Simulation summary

DFT-HSE06 predicts that BaLi2GeSSe3 in P1 has a unit cell volume (Z = 1) of 199.4 Å³. DFT-r2SCAN predicts that PtBi2SnO6 in No. 146 has a unit cell volume (hexagonal axes) of 423.7 Å³ and a number of formula units Z of 3. DFT-r2SCAN gives Ag2HgBr4 in No. 82 a conventional cell volume (Z = 2) of 444.8 Å³. CHGNet 0.3.0 (machine-learned potential) gives InAlSb2 in P-4m2 a cell volume of 133.0 Å³ and a number of atoms in the cell of 4.